crystal, space group, theory, result
W3VC4, Amm2, r2SCAN, unit-cell volume (Z = 2) 162.2 Å³
LiCuP, C2/m, r2SCAN, conventional cell volume (12 atoms) 167.0 Å³; volume per atom 13.92 Å³
ZnPbSi, F-43m, PBEsol, cell volume V 276.1 Å³; number of formula units Z 4
YPt2Sn2, P21/m, r2SCAN, cell volume V 218.7 Å³; number of atoms in the cell 10